Simulation summary

CuHg(SeO3)2 (P2_1/c, no. 14) by DFT-PBEsol => unit cell volume (Z = 4) 588.0 Å³
zinc selenite (Pbca, no. 61) by PET-OMat (a learned potential that was trained on PBE), at its own relaxed structure and not DFT's => unit cell volume (Z = 8) 574.0 Å³
ThRhSb (F-43m, no. 216) by DFT-r2SCAN => unit cell volume (Z = 4) 301.2 Å³
face-centered cubic zirconium by DFT-r2SCAN => unit cell volume 93.32 Å³, number of atoms in the cell 4
TlFe(SeO4)2 (R-3, no. 148) by r²SCAN+U => unit cell volume (hexagonal axes) 546.1 Å³, number of formula units Z 3
CaSnTi2O6 (P4mm, no. 99) by DFT-PBEsol => unit cell volume 123.1 Å³, number of atoms in the cell 10, volume per atom 12.31 Å³
PbCO3 (Pmmn) by rev-vdW-DF2 => unit cell volume 123.6 Å³, number of formula units Z 2
HfZrNbTe6 (P3m1, no. 156) by r²SCAN+rVV10 => unit cell volume (9 atoms) 265.1 Å³
Ag5Cu (P-3m1, no. 164) by SevenNet-0 (machine-learned potential) => unit cell volume (6 atoms) 103.1 Å³
Co2SnGe (P2_1/c, no. 14) by DFT-r2SCAN => unit cell volume 233.1 Å³, number of atoms in the cell 16, volume per atom 14.57 Å³
VMoIr6 (Fm-3m, no. 225) by DFT (LDA) => unit cell volume 437.5 Å³, number of atoms in the cell 32
WC-type VN (P-6m2) by DFT-r2SCAN => unit cell volume (Z = 1) 17.05 Å³
ZrNbTi2V2Ru2 (P-4m2, no. 115) by HSEsol => unit cell volume (8 atoms) 124.7 Å³
RbPbBi (P6_3mc, no. 186) by DFT-PBEsol => unit cell volume 248.3 Å³, number of formula units Z 2
BaSrNi2P2 (P-3m1, no. 164) by DFT-r2SCAN => unit cell volume (6 atoms) 125.4 Å³
Cd2Cu5S7 (R3m, no. 160) by DFT-r2SCAN => unit cell volume (hexagonal axes) 810.6 Å³, number of formula units Z 3, volume per atom 19.30 Å³
calcium ferrite-type CaAl2O4 by SevenNet-0 (machine-learned potential) => unit cell volume (Z = 4) 271.7 Å³
LaNiSb (P6_3/mmc, no. 194) by DFT-r2SCAN => unit cell volume (6 atoms) 142.9 Å³
PbHg2Cl6 (P-31m, no. 162) by r²SCAN+rVV10 => unit cell volume 248.4 Å³, number of formula units Z 1
ZrIr2 (Fd-3m, no. 227) by DFT-PBEsol => unit cell volume 397.1 Å³, number of formula units Z 8
stannite Cu2CoSiS4 by PET-OMat-S (machine-learned potential) (remark: not the ground state) => unit cell volume 285.5 Å³, number of atoms in the cell 16, volume per atom 17.85 Å³
La2RhAuC (P4/mmm, no. 123) by DFT-PBEsol => unit cell volume (5 atoms) 107.1 Å³
CaMo2O7 (Cmc2_1, no. 36) by r²SCAN+U => unit cell volume (Z = 4) 503.6 Å³
ilmenite-type zinc metasilicate (R-3, no. 148) by DFT-PBEsol => unit cell volume (hexagonal axes, 30 atoms) 270.2 Å³
Na3NbSe4 (P-43m, no. 215) by r²SCAN+rVV10 => unit cell volume 352.2 Å³, number of formula units Z 1, volume per atom 44.02 Å³
BaZnIn3 (I4mm) by DFT (LDA) => unit cell volume 254.5 Å³, number of formula units Z 2
potassium tetrachlorogallate (I-4, no. 82) by r²SCAN+rVV10 => unit cell volume 327.0 Å³, number of formula units Z 2, volume per atom 27.25 Å³
ErMg3 (Fm-3m) by DFT-PBE => unit cell volume 388.0 Å³, number of atoms in the cell 16, volume per atom 24.25 Å³
RhPtGe2 (P21/c) by DFT-r2SCAN => unit cell volume (Z = 12) 756.0 Å³, volume per atom 15.75 Å³
C15 CaAl2 by LAK => unit cell volume (24 atoms) 505.2 Å³, volume per atom 21.05 Å³
Ru7Al (Fmm2, no. 42) by DFT-r2SCAN => unit cell volume 433.7 Å³, number of formula units Z 4
Fe4Be21B3 (R-3m, no. 166) by DFT-r2SCAN => unit cell volume (hexagonal axes) 1312 Å³, number of atoms in the cell 168